LDA gives Hf2SSe2Te [P3m1, no. 156] a cell volume of 142.2 Å³, a number of formula units Z of 1 and a volume per atom of 23.71 Å³. PBEsol gives wolframite-type MgMoO4 a unit cell volume (12 atoms) of 130.1 Å³ and a volume per atom of 10.84 Å³. r2SCAN predicts that Pu2TeF3 [C2/m] has a unit-cell volume (24 atoms) of 465.6 Å³. HSE06 gives LiFeSiO4 [Pnma, no. 62] a conventional cell volume of 277.2 Å³ and a number of formula units Z of 4. r2SCAN predicts that Rb2Pt3S4 [Fmmm] has a volume of the unit cell of 914.8 Å³ and a number of atoms in the cell of 36. PBEsol predicts that Cu2ZnGeSe4 [Pmn21, no. 31] has a conventional cell volume (16 atoms) of 343.1 Å³. r²SCAN+rVV10 gives C12H10Li2N4O10 [P21/m, no. 11] a volume of the unit cell (38 atoms) of 340.9 Å³. r2SCAN gives ScAg3 [Pm-3n, no. 223] a cell volume of 145.4 Å³, a number of atoms in the cell of 8 and a volume per atom of 18.17 Å³. r²SCAN+rVV10+SOC gives MgCd2Sn2Se5 [R3m] a volume of the unit cell (hexagonal axes, 30 atoms) of 716.2 Å³. HSE06 gives Cu2AlGa3O8 [R-3m, no. 166] a cell volume V (hexagonal axes) of 424.6 Å³ and a number of atoms in the cell of 42. r2SCAN gives Ac2ClF5 [Immm] a cell volume V of 309.3 Å³, a number of formula units Z of 2 and a volume per atom of 19.33 Å³. r²SCAN+D4 gives PTeBr9 [Ima2, no. 46] a cell volume (Z = 8) of 2996 Å³. PBE+D3 gives AlBN2 [R3m, no. 160] a unit-cell volume (hexagonal axes, Z = 3) of 98.82 Å³ and a volume per atom of 8.235 Å³. r2SCAN gives InGa3N3As [Cm] a conventional cell volume (16 atoms) of 239.7 Å³. PBEsol predicts that NbMo3CN3 [P3m1, no. 156] has a cell volume V of 81.13 Å³, a number of formula units Z of 1 and a volume per atom of 10.14 Å³. r2SCAN predicts that WMo2NbC4 [Imm2] has a volume of the unit cell of 341.9 Å³, a number of formula units Z of 4 and a volume per atom of 10.68 Å³. r2SCAN gives RbK7ZnSn [Pbcm, no. 57] a unit cell volume (Z = 4) of 2490 Å³ and a volume per atom of 62.26 Å³. r2SCAN gives La4SiO2 [Cmcm, no. 63] a unit-cell volume of 635.6 Å³ and a number of atoms in the cell of 28. HSE06 gives antiperovskite Ca3SnO a unit-cell volume of 112.8 Å³ and a number of formula units Z of 1. r²SCAN+SOC predicts that Mg3ZnZr4Bi4 [I4mm] has a unit cell volume of 578.2 Å³ and a number of formula units Z of 2. HSE06 gives FrOsF6 [R-3m, no. 166] a cell volume V (hexagonal axes, 24 atoms) of 497.2 Å³. PBEsol gives MnCr7 [I4/mmm, no. 139] (remark: doubtful) a unit cell volume (16 atoms) of 177.6 Å³ and a volume per atom of 11.10 Å³. r2SCAN predicts that MgAg2Au [P4/mmm, no. 123] has a volume of the unit cell of 69.48 Å³ and a number of formula units Z of 1. r2SCAN gives Au2Mg [I4/mmm, no. 139] a unit-cell volume (6 atoms) of 105.2 Å³. rev-vdW-DF2 predicts that SnMo3S2Se6 [P-6m2, no. 187] has a conventional cell volume (12 atoms) of 250.7 Å³. AM05 predicts that Ti2NbAl3 [Cmmm, no. 65] has a unit cell volume (Z = 2) of 191.6 Å³. PBEsol0 predicts that BaZrSb2O8 [P-3m1, no. 164] has a conventional cell volume (Z = 1) of 209.9 Å³. PET-OMat-S (machine-learned potential) gives GdCuGe [P63/mmc, no. 194] a cell volume of 118.5 Å³, a number of atoms in the cell of 6 and a volume per atom of 19.75 Å³. PBE+D3(BJ) gives Ca2P [R-3m, no. 166] a cell volume (hexagonal axes, Z = 3) of 295.1 Å³ and a volume per atom of 32.79 Å³. r²SCAN+rVV10 predicts that Hg3IrBr9 [P-3, no. 147] has a unit cell volume (Z = 2) of 760.5 Å³. r²SCAN+D3(BJ) predicts that AlGa3Te10 [P1, no. 1] has a unit cell volume (14 atoms) of 450.4 Å³. PBEsol predicts that Mn2FeGe3 [Cmmm] has a conventional cell volume of 171.4 Å³, a number of atoms in the cell of 12 and a volume per atom of 14.28 Å³.